Sc4MgZn3 (P4/mmm); r2SCAN meta-GGA; absorption cross section per unit volume of a small sphere in water from 400 to 700 nm 22 μm²/μm³; absorption cross section per unit volume of a small sphere in water from 700 to 1350 nm 5.9 μm²/μm³
LaCu2Sb2O4Te2 (I4/mmm); r2SCAN+rVV10; first-neighbor distance r(Sb–O) 2.18 Å; first-neighbor distance r(La–O) 2.48 Å; first-neighbor distance r(Cu–Te) 2.59 Å
Sc2Ir3Si (R-3m); r2SCAN meta-GGA; R(450 nm) 56 %; R(550 nm) 56 %; R(633 nm) 59 %; R(650 nm) 60 %
monoclinic Cs3InO3 (P2_1/c), temp. 300 K; r2SCAN+rVV10; median MFP of heat-carrying phonons 11 nm; median vg (heat carriers) 1.4 km s⁻¹; median phonon scattering time for heat-carrying modes 7.8 ps